TiO (R-3); r2SCAN meta-GGA; FM stabilisation energy against the most favourable competing order: 6 meV per magnetic atom